With hybrid DFT (HSE06), we obtain for Na2PtH4 (I4/mmm) an electronic part of the relative permittivity (ε_el) of 3.20, an optical index n of 1.79, a birefringence of 0.048, an optical reflectivity at photon energies below E_g of 0.080 and an electronic polarizability of 9.09 Å³ per formula unit.
Calculations on SbNSe (P21/c) with hybrid DFT (HSE06) yield a calculated lowest direct bandgap of 2.13 eV, a calculated band gap in the presence of spin-orbit coupling of 1.69 eV and a calculated E_g^dir (with SOC) of 2.10 eV.
Calculations on LaMgPd (Pmma) with DFT (r2SCAN) yield a reflection dip wavelength λ_dip of 410 nm and a reflectivity at the bottom of the spectral dip of 42 %.
Calculations on Gd₃NbO₇ (P-1) with DFT (r2SCAN) yield a single-crystal elastic constant C44 of 76.2 GPa, a single-crystal elastic constant C55 of 90.9 GPa, a single-crystal elastic constant C66 of 83.8 GPa, a single-crystal elastic constant C14 of 5.4 GPa, a single-crystal elastic constant C15 of -4.0 GPa and a single-crystal elastic constant C16 of 3.1 GPa.
Calculations on Al₃CrLa₂ (P6₃/mmc) with r²SCAN with spin–orbit coupling yield a magnetic anisotropy constant K of 0.27 MJ/m³ and an E_MCA of 0.23 meV per magnetic atom.
Calculations on BLa₂Pt₆Si (I4mm) with DFT (r2SCAN) yield a nearest-neighbour Pt–B distance of 2.12 Å, a nearest-neighbour Pt–Si distance of 2.30 Å and a nearest-neighbour La–Pt distance of 2.96 Å.
With hybrid DFT (HSE06), we obtain for Cl₅MnRb₃ (I4/mcm) (in the unit cell of Cs₃MnCl₅) a calculated energy band gap of 5.11 eV.
With DFT (r2SCAN), we obtain for Ag₁₁Ba₃ (Immm) a cell volume per atom of 24.3 Å^3/atom.
With hybrid DFT (HSE06), we obtain for the AlBi₂Ga(11-20) surface (R3m) (6.7 Å thick) (remark: doubtful) a surface electron affinity of 4.31 eV.
Calculations on C₁₄H₁₅ClN₂O₂S (P-1) with r²SCAN with spin–orbit coupling yield a spin splitting of the valence band of 0.00 meV, a linear-in-k valence-band spin-splitting parameter of 0.00 eV Å, a CB spin splitting of 0.00 meV and a conduction-band spin-splitting constant α of 0.00 eV Å.
Calculations on BaPtSn (C2/m) with DFT (r2SCAN) yield an average volume of barium atoms by Bader partitioning of 28.3 Å^3, an average volume of platinum atoms by Bader partitioning of 28.2 Å^3 and an average volume of tin atoms by Bader partitioning of 31.5 Å^3.
Calculations on Mg₂O₈Sn₃ (P6₃mc) with DFT (r2SCAN) yield an electron band mass of 0.31 mₑ.
Calculations on melt-quenched amorphous Si₇₈N₆H₁₆ (at.%, density 2.285 g/cm³) with r²SCAN+rVV10 (remark: a learned potential made the glass; this method failed its lab check; its conductivities tend to be low) yield a k_AF (T = 300 K) of 0.659 W m⁻¹ K⁻¹ and a thermal diffusivity α at room temperature of 0.373 mm²/s.
With DFT (r2SCAN), we obtain for CdZn3O4 (P3m1) a D_calc of 6.02 g/cm³ and a signed distance to the hull of all other phases (positive above) of 56 meV/atom.
With r²SCAN+rVV10 with HSE06 band edges, we obtain for the N_Te defect in SSr₃Te₂ (I4/mmm) (optimal growth conditions for forming the defect) a ΔH_f (E_F = E_VBM + E_g/2) of 1.67 eV.
Calculations on CdInP₂Rb (C2/m) with r²SCAN+rVV10 shifted to the HSE06 gap yield a refractive index n (λ → ∞) of 2.83, an electronic part of the relative permittivity (ε_el) of 8.00, a RI at 589 nm of 3.19, a long-wavelength Δn of 0.220, a birefringence at 589 nm of 0.374 and an energy at which direct absorption first reaches 1 per micrometre of 1.35 eV.